DFT-r2SCAN predicts that Cu3VSeS3 (R3m) (remark: signs depend on the cell's orientation) has a second-harmonic coefficient (d31) of -5.75 pm/V, a second-harmonic coefficient (d22) of -3.11 pm/V and a second-harmonic coefficient (d33) of -0.49 pm/V.

DFT-HSE06 gives Ba4GaO (P2_1/m) a computed band gap of 0.00 eV.